Computed values

Ba4Nb2O9 (P63/m) was studied in HSE06 with spin-orbit coupling where it matters, at 300 K, where its m*_DOS,e (HSE06) equals 2.45 m0.